DFT results

r2SCAN+U and HSE06 run on monoclinic zirconium titanium molybdenum oxide (ZrTiMoO6) (space group Pc) finished: static εr = 47.3